BaTe (space group P63/mmc), K on Ba's site / HSE06 (remark: further charges may be stable) / transition level above valence band (0/-1): 0.04 eV / transition level below conduction band (0/-1): 1.97 eV